{"compound": "TiCu2", "space_group": "Cmcm", "method": "LDA", "unit-cell volume [Å³]": 150.3, "number of atoms in the cell": 12}
{"compound": "SrLa2FeO5", "space_group": "#140", "method": "PBE", "unit cell volume [Å³]": 543.6, "number of atoms in the cell": 36}
{"compound": "alpha-MoO3", "space_group": "Pnma", "method": "r²SCAN+rVV10", "volume of the conventional unit cell [Å³]": 197.8, "number of atoms in the cell": 16}
{"compound": "PbHfH6", "space_group": "#12", "method": "LDA", "unit cell volume [Å³]": 131.5, "number of formula units Z": 2, "volume per atom [Å³]": 8.220}
{"compound": "InS", "space_group": "#71", "method": "r2SCAN", "unit-cell volume (Z = 4) [Å³]": 212.4}
{"compound": "szomolnokite (FeSO4·H2O)", "method": "revPBE", "volume of the conventional unit cell (Z = 4) [Å³]": 403.9, "volume per atom [Å³]": 11.22}
{"compound": "HfCu2", "space_group": "P6/mmm", "method": "HSE06", "unit cell volume (3 atoms) [Å³]": 45.53}
{"compound": "Nb2Ti2CN", "space_group": "#6", "method": "MACE-MPA-0 (machine-learned potential)", "cell volume [Å³]": 79.56, "number of formula units Z": 1, "volume per atom [Å³]": 13.26}